Calculated properties

FeNiP (I-4m2) by r²SCAN + spin-orbit coupling => orbital moment μ_L of Ni for spins parallel to the c axis 0.002 μB, m_L(Ni) with spins along the a direction 0.004 μB
Sc2CF2 (P-3m1), sheet, 4 layers by r²SCAN+D3(BJ) => energy of cleavage 0.55 J/m2